DFT results

Task: estimate the r2SCAN result for ordered Hf0.5Ti0.5F3 (Fm-3m).
Answer: net magnetic moment μ 0.00 Bohr magnetons per atom

Q: What does LDA give for Pb2CdSTe2 (P-3m1)?
A: The c44 is 29.12 GPa, the VRH Poisson's ratio is 0.314, the longitudinal wave velocity of the polycrystalline aggregate is 3.325 km/s, the isotropic aggregate V_S is 1.731 km/s and the Debye temperature (elastic) is 190.8 K.

Q: What does r²SCAN+rVV10 give for CsSnBr2Cl (Pmc21)?
A: The average volume per atom is 36.5 Å³ per atom.

Task: estimate the r2SCAN result for KSr2Nb3O10 (Amm2).
Answer: ΔE_f -3.01 eV/atom

Task: estimate the PBEsol result for Au (I4/mmm) (remark: doubtful: the k-mesh, or the interpolation on it, may be too coarse).
Answer: ⟨d_NN⟩ 2.875 Å, a-axis length 2.909 Å and c lattice constant 4.018 Å

Task: estimate the LDA result for the (10-10) surface of RbC8 (P6/mmm) (17.1 Å film).
Answer: theoretical E_g 0.00 eV
Experiment gives bulk RbC8 (phase not stated) a band gap of 0 eV (a metal, no gap).

Q: What does PBEsol give for B1 MgS (ε_biax = +1% in the (001) plane)?
A: The lowest ω_opt(Γ) (< 0 if imaginary) is 221.1 cm-1, the lattice thermal conductivity (κ_xx + κ_yy + κ_zz)/3 at 300 K is 15.22 W/mK, the phonon thermal conductivity perpendicular to the c-axis at 300 K is 14.20 W/mK, the c-axis lattice thermal conductivity at 300 K is 17.27 W/mK and the isotopically pure lattice thermal conductivity κ_pure at 300 K, averaged over x, y and z is 15.91 W/mK.

Task: estimate the r2SCAN result for Sr3MgGe2O8 (C2/c).
Answer: hole DOS mass 8.92 mₑ and highest hole effective mass in any crystal direction 15.91 mₑ

Task: estimate the PET-OMat-S (machine-learned potential) result for AgCl (P63mc).
Answer: lowest ω_opt(Γ) (< 0 if imaginary) 25.52 cm-1

Q: What does r2SCAN give for Hf9Ni11 (I4/m)?
A: The average volume per atom is 15.4 Å³ per atom.

Q: What does r²SCAN+D3(BJ) give for a freestanding sheet of ordered Hf0.5Zr0.5SnS4 (Pm) (thickness 1 layer)?
A: The cleavage energy E_cl is 0.30 J/m².

Q: What does r²SCAN+rVV10 give for La3Ge2Br2Cl (C2/m) (non-spin-polarized)?
A: The volumetric mass density is 5.80 g cm⁻³, the cohesive energy E_c is 4.86 eV/atom and the density of states at the Fermi level is 0.281 per eV per atom.

Task: estimate the r2SCAN result for ordered Ti2In0.5Al0.5N (P-3m1).
Answer: ΔE_f -1.24 eV/atom

Task: estimate the r²SCAN+rVV10 result for BaMgF4 (Cmc21) (remark: without LO-TO splitting).
Answer: top zone-centre optical mode 531 cm-1

Task: estimate the r2SCAN result for Rb2NaInF6 (C2/c).
Answer: volumetric mass density 3.81 g cm⁻³ and cohesive energy E_c 3.95 eV/atom

Task: estimate the r2SCAN result for C15 SrRh2.
Answer: maximum local magnetic moment 0.29 Bohr magnetons, net magnetization 0.11 T, Fermi-level spin polarization magnitude 35 % and magnetic energy difference ΔE = E_other − E_FM (lowest-energy other order) 9 meV per magnetic atom

Task: estimate the r2SCAN result for Ba2ZrS4 (I4/mmm).
Answer: B_0 60 GPa

Q: What does r2SCAN give for RbKLuTaO5 (P4/nmm)?
A: The volumetric mass density is 6.48 g cm⁻³ and the cohesive energy E_c is 6.00 eV/atom.

Task: estimate the PBEsol result for ScVGe (I4/mmm).
Answer: average volume per atom 16.5 Å³ per atom

Q: What does r²SCAN+D4 give for AgPS3 (C2/m)?
A: The ΔE_f is -0.24 eV/atom.

Task: estimate the PBEsol result for BaMg2Sb2 (P-3m1) (ε_biax = -0.8% in the (0001) plane).
Answer: lowest ω_opt(Γ) (< 0 if imaginary) 70.49 cm-1, lattice thermal conductivity (κ_xx + κ_yy + κ_zz)/3 at 300 K 6.395 W/mK, phonon thermal conductivity perpendicular to the c-axis at 300 K 6.464 W/mK, c-axis lattice thermal conductivity at 300 K 6.256 W/mK and isotopically pure lattice thermal conductivity κ_pure at 300 K, averaged over x, y and z 6.519 W/mK

Task: estimate the PBEsol result for TiMoC (R3m).
Answer: lowest ω_opt(Γ) (< 0 if imaginary) 220.5 cm-1

Task: estimate the r²SCANh result for Ca2LuNbO6 (R3).
Answer: theoretical lowest direct bandgap 5.22 eV, volumetric mass density 5.63 g cm⁻³ and energy above the convex hull of competing phases 15 meV per atom

Task: estimate the r2SCAN result for NaAlGe2O6 (P1).
Answer: volumetric mass density 3.03 g cm⁻³, energy above the convex hull of competing phases 53 meV per atom and cohesive energy E_c 5.15 eV/atom